Computed values

WRuCo$_4$ (F$\bar{4}$3m) by rMS-RPBEl (remark: doubtful) -> volume of the unit cell 284.3 Å³, number of atoms in the cell 24
SrMgFe(PO$_4$)$_2$ (P$\bar{1}$) by r2SCAN+U -> volume of the unit cell (Z = 2) 309.1 Å³
NaTl$_2$Cu$_2$F$_6$ (C2/m) by r²SCAN -> volume of the unit cell 352.4 Å³, number of atoms in the cell 22
Sc2GaAlO6 (R3) by PBEsol -> volume of the unit cell (hexagonal axes) 310.7 Å³, number of atoms in the cell 30
ordered In$_{0.75}$Ga$_{0.25}$P$_{0.5}$As$_{0.5}$ (Cm) by PBE -> volume of the unit cell 423.3 Å³, number of atoms in the cell 16
ordered LaSe$_{1.75}$S$_{0.25}$ (P1) by r2SCAN+rVV10 -> volume of the unit cell 307.1 Å³, number of atoms in the cell 12
NdPO$_4$ (P2$_1$/c) by r2SCANh -> volume of the unit cell 293.0 Å³, number of atoms in the cell 24, volume per atom 12.21 Å³
Ni$_5$Cu (P4/mmm) by EAM (force field) -> volume of the unit cell 66.28 Å³, number of formula units Z 1
FeIrPdGa (F$\bar{4}$3m) by HSE12s -> volume of the unit cell 224.5 Å³, number of atoms in the cell 16
GeBrI (P3m1) by optB88-vdW -> volume of the unit cell 100.4 Å³, number of formula units Z 1
YAu4Ga2Al (R-3m) by r²SCAN -> volume of the unit cell (hexagonal axes) 445.2 Å³, number of atoms in the cell 24
Ca$_5$PdAg$_4$ (P4/mmm) by PBEsol -> volume of the unit cell 234.6 Å³, number of formula units Z 1
La3Pd2In3 (P-62m) by r²SCAN -> volume of the unit cell 212.6 Å³, number of atoms in the cell 8
ScTa$_6$Nb$_2$ (Immm) by PBEsol -> volume of the unit cell (Z = 2) 324.8 Å³, volume per atom 18.05 Å³
Ca$_2$SbH (P4/nmm) by PBEsol -> volume of the unit cell 176.9 Å³, number of atoms in the cell 8
SiC (Cm) by GFN1-xTB (tight binding) -> volume of the unit cell (Z = 10) 229.5 Å³